DFT results

With r2SCAN+U, we obtain for CuIrO2 (R-3m) a calculated band gap of 1.33 eV.

Calculations on hexagonal Fe₃Al₂Si (P6₃/mmc) with r²SCAN yield a volume of 12.5 Å^3/atom.

With r2SCAN+U+rVV10, we obtain for trigonal NiTcI₆ (P3̄1m) a splitting between the top valence band and the next same-spin band of 0.07 eV.

Calculations on the H interstitial (Hᵢ) in tetragonal Ag₂BeSnSe₄ (I4̄) (in the growth that favours it most) with r2SCAN+rVV10 with HSE06 band edges (remark: further charges may be stable) yield a midgap formation energy of 1.45 eV.

Calculations on substitutional N on the O site (N_O) in rhombohedral CaZr(SO₄)₃ (R3c) (site 18b at 0.19 0.45 0.32, in the growth that favours it most) with r2SCAN with HSE06 band edges yield a midgap formation energy of 3.22 eV.

With r²SCAN, we obtain for tetragonal Ti₃Mo₂Au (P4/mmm) an unscreened Drude plasma energy of 4.50 eV, a lowest principal unscreened plasma frequency of 3.46 eV, an energy of the lowest plasmon mode of 11.46 eV, a solar absorptance αs (opaque) of 37 %, a luminous transmittance of a 10 nm thick film of 19 % and a hyperbolic window width of 0.00 eV.

With HSE, we obtain for orthorhombic Cd₃Se₂Te (Pmm2) a calculated minimum direct band gap of 1.350 eV.

Calculations on orthorhombic Cs₂MgGe (Cmcm) with HSE yield a calculated minimum direct band gap of 0.474 eV.

With GGA-PBEsol, we obtain for trigonal SrSiV₂O₈ (112̄0) (P3̄) (7.9 Å film) a mean NN distance of 1.730 Å, a slab thickness between the outermost nuclei of 7.669 Å and a min. internuclear distance of 1.608 Å.

With r²SCAN, we obtain for Pd9Cu2Bi (P4/mmm) a mean Bader effective charge QB of Pd of -0.15 e, a mean Bader effective charge QB of Cu of 0.31 e and a mean Bader effective charge QB of Bi of 0.72 e.

Calculations on P6₃/mmc Nb₄AlC₃(0001) grown on Fm3̄m MnSe(100) with r2SCAN+rVV10 yield a d_min (film–substrate) of 2.73 Å and an interfacial dipole of 1.18 eV.

With r2SCAN+rVV10, we obtain for monoclinic Tl₂PuSnS₄ (P2/m) an electronic DOS at the Fermi energy of 0.23 per eV per atom.

Calculations on TTB-type K₂CeNb₅O₁₅ with r2SCAN+U yield a local magnetic moment on Ce of 0.94 μB.

With GGA-PBEsol, we obtain for rhombohedral KIBr₂ (R3̄m) a calculated minimum direct band gap of 2.066 eV.

Calculations on the neutral Pt vacancy (V_Pt) in orthorhombic Pt₂Ge₃ (Pnma) (site 4c at 0.01 0.25 0.2, Pt-rich) with r²SCAN yield a ΔEf without atomic relaxation of 2.66 eV and a variation of the total magnetic moment of 0.0 μB.

Calculations on orthorhombic BaAg₃Sn (Imma) with r²SCAN yield a CIELAB lightness of 80, a colour parameter a* of 3, a b* of 4 and a colour coordinate C* (CIELAB) of 5.

With LDA, we obtain for orthorhombic Sn₂Pb₂S₃Se (Pmmm) an isotropic shear modulus μ (Hill approximation) of 32.43 GPa, a Young's modulus (Voigt–Reuss–Hill average) of 83.62 GPa, a Γ-point frequency of the computational cell's topmost phonon branch of 219.6 1/cm, a polycrystalline Poisson's ratio ν (Hill average) of 0.289, a longitudinal wave velocity of the polycrystalline aggregate of 3.972 km s⁻¹ and a vt (polycrystal) of 2.162 km s⁻¹.

Calculations on orthorhombic Rb₂CuCl₄ (Cmce) with r2SCAN+rVV10 yield a mean onsite force constant of the rubidium atoms of 30 N/m, a mean onsite force constant of the copper atoms of 111 N/m and a mean onsite force constant of the chlorine atoms of 58 N/m.

With r2SCAN with HSE06 band edges, we obtain for substitutional N on the S site (N_S) in zinc-blende CdS (F4̄3m) a charge-state transition level (+3/+2) referenced to the VBM of 0.18 eV, a charge-state transition level (+3/+2) under the CBM of 1.93 eV, a charge-state transition level (0/-1) referenced to the VBM of 0.67 eV and a charge-state transition level (0/-1) under the CBM of 1.44 eV.

Calculations on tetragonal TiPt₈ (I4/mmm) with r²SCAN yield a one-dimensional rms displacement of Ti atoms at 298 K of 0.070 Å and a one-dimensional rms displacement of Pt atoms at 298 K of 0.064 Å.

Calculations on FrF2 (I4/mmm) with HSE yield a calculated minimum direct band gap of 4.24 eV and a calculated band gap with SOC of 4.13 eV.

Calculations on the Sc–vacancy pair moving on the Sn sublattice in rutile SnO₂ (q=-5) with r²SCAN (remark: r2SCAN's barrier changed by -0.33 eV from the smaller supercell to the larger, so it may not be converged in the cell's size; The guest and the vacancy have formal charges of one sign, so they may repel, and be kept together only by the definition; this method missed its lab check) yield an Em (3D) of 2.52 eV.

Calculations on P4/mmm NbIr(110) grown on Pa3̄ PtP₂(100) with r2SCAN+rVV10 yield a d_min (film–substrate) of 2.27 Å and an interfacial dipole of -0.69 eV.

Calculations on PtTeSe/WSi₂N₄ bilayer with r2SCAN+rVV10 yield an interlayer binding energy of 17.1 meV/Å², an interlayer distance of 3.36 Å and an interfacial dipole of 0.218 eV.

With r²SCAN, we obtain for amorphous Ni₅₁Cu₃₀P₁₉ (remark: a learned potential made the glass) a harmonic vibrational heat capacity per unit mass at 500 K of 0.439 kJ/(kg K) and a harmonic vibrational heat capacity per unit mass at 600 K of 0.444 kJ/(kg K).

Calculations on monoclinic Ca₂Ni₂Ir (C2/c) with r²SCAN yield a formation energy from the elements of -0.23 eV/atom.

Calculations on cochromite (CoCr₂O₄) with vdW-DF3-opt2 yield a lattice constant a of 8.277 Å. Experiment gives CoCr2O4 (Fd-3m) a = 8.32 Å (spinel).

With r2SCAN+rVV10, we obtain for monoclinic Na₃Bi₂ScSe₆ (C2/m) a nearest-neighbour Sc–Se distance of 2.75 Å, a nearest-neighbour Bi–Se distance of 2.92 Å and a nearest-neighbour Na–Se distance of 2.95 Å.

With HSE, we obtain for monoclinic Zn₂IrBr₈ (C2/m) a calculated band gap of 1.06 eV.

With r²SCAN, we obtain for orthorhombic La₂BiCuS₅ (Pnma) an a-axis hole mass mh,a of 2.2 m_e, an effective hole mass parallel to b of 2.5 m_e and an effective hole mass along the crystallographic c axis of 3.5 m_e.

With GGA-PBEsol, we obtain for tetragonal SrPd₂P₂ (P4/mmm) a ρλ figure of merit for c-axis transport of 16.23 10⁻¹⁶ Ω m².

With r²SCAN, we obtain for hexagonal Zr₅Pb₃Te (P6₃/mcm) a number of electrons in occupied 4d states per Zr atom of 3.1, an occupied Zr 4d band centre relative to EF of -1.90 eV, a number of electrons in occupied 6s states per Pb atom of 1.5, an occupied Pb 6s band centre relative to EF of -9.37 eV, a number of electrons in occupied 6p states per Pb atom of 3.0 and an occupied Pb 6p band centre relative to EF of -2.70 eV.